| formula | space group | functional | result |
|---|---|---|---|
| tantalum diphosphide (TaP2) | P6/mmm, No. 191 | LDA | cell volume V (Z = 1) 42.17 Å³ |
| cupric molybdate-III | P-1, No. 2 | r²SCAN | cell volume V (12 atoms) 133.6 Å³ |
| MgZrPd2 | P4/mmm | LAK | cell volume V (Z = 1) 74.02 Å³ |
| Ag3NbSeTe3 | R3m, No. 160 | GGA-PBEsol | cell volume V (hexagonal axes, Z = 3) 726.2 Å³ |
| Nb2TaIr | P42/mmc, No. 131 | r²SCAN+rVV10+SOC | cell volume V 135.2 Å³; number of formula units Z 2 |
| LaRh3Be2 | P6/mmm, No. 191 | r²SCAN | cell volume V (6 atoms) 88.38 Å³ |
| Ca2Ag2SeTeF2 | P4mm, No. 99 | GGA-PBEsol | cell volume V 151.1 Å³; number of formula units Z 1 |
| Ca3Pd4Ge4 | Immm | r²SCAN | cell volume V 417.8 Å³; number of atoms in the cell 22 |